At the r²SCAN level, Zr15TcO32 in P1 (remark: the magnetic order is undecided) shows a total magnetic moment of 3.00 μB per formula unit. At the r²SCAN level, BaSr3Ca4 in Immm shows a total magnetic moment of 0.00 μB per formula unit.